Cs4IrH6 (R-3c) was studied in r2SCAN+rVV10, where its unit cell volume (hexagonal axes) equals 1814 Å³ and its number of atoms in the cell equals 66.

CrOsO4 (I41md, no. 109) was studied in r2SCAN+U, where its unit cell volume equals 250.1 Å³ and its number of formula units Z equals 4.

Within LDA, GaAlAs2 (P3m1) is found to have a cell volume (4 atoms) of 89.85 Å³.

CaFeO2 (P4/mmm) was studied in r2SCAN, where its volume of the unit cell (4 atoms) equals 49.00 Å³.

Within r2SCAN, SiGeO4 (I-4) is found to have a volume of the unit cell of 183.9 Å³ and a number of atoms in the cell of 12.

Ca2InTaO6 (P21/c) was studied in r2SCAN, where its cell volume V equals 249.6 Å³ and its number of atoms in the cell equals 20.

Sc2ZrAgCu2Al3 (Amm2, no. 38) was studied in PBEsol, where its unit cell volume equals 305.9 Å³, its number of formula units Z equals 2 and its volume per atom equals 17.00 Å³.

CaAlSnN3 (Pmc21, no. 26) was studied in HSE06, where its cell volume equals 337.2 Å³ and its number of formula units Z equals 4.

YMg2Au4Ga (R-3m) was studied in r2SCAN, where its cell volume (hexagonal axes) equals 458.4 Å³ and its number of formula units Z equals 3.

cadmium orthogermanate (Pbam, no. 55) was studied in optPBE-vdW, where its cell volume V equals 169.6 Å³, its number of formula units Z equals 2 and its volume per atom equals 12.12 Å³.

Within PET-OMat-S (machine-learned potential), stannite Cu2ZnGeS4 (I-42m) is found to have a unit-cell volume (Z = 2) of 304.5 Å³.

AlB3N4 (Imm2) was studied in GFN1-xTB (tight binding) (remark: doubtful: it relaxed to a cell whose proportions differ from the given one's by over 8%), where its volume of the unit cell (16 atoms) equals 184.8 Å³.